RhCu2Ga (space group P4/mmm) | SCAN | volume of the unit cell (Z = 1): 50.23 Å³ | volume per atom: 12.56 Å³
YPt2Ge2 (space group P4/nmm) | DFT (r2SCAN) | conventional cell volume (Z = 2): 184.3 Å³
Cu3ScIn2O6 (space group C2/m) | PET-OMAD-S (machine-learned potential) | conventional cell volume (24 atoms): 319.7 Å³ | volume per atom: 13.32 Å³
Ca4Tl4S4Br3Cl (space group R3m) | rev-vdW-DF2 | volume of the unit cell (hexagonal axes, 48 atoms): 1386 Å³
Ga5AsSb4 (space group I-4) | LAK | unit-cell volume: 584.4 Å³ | number of atoms in the cell: 20
CaGaPb (space group P6_3/mmc) | DFT (r2SCAN) | conventional cell volume (Z = 4): 319.6 Å³
Ba3ZnAl2Si3 (space group P-62m) | r²SCAN+rVV10 | unit cell volume (9 atoms): 245.2 Å³ | volume per atom: 27.25 Å³
Cu6InAuS4 (space group R-3) | DFT (PBEsol) | cell volume V (hexagonal axes, 36 atoms): 579.0 Å³